Calculated properties

Formula	Space group	Method	Ni d-band mismatch vs. Cu (occupied states) [eV]
NbNi2ZnSb2	I-42d	r²SCAN	0.15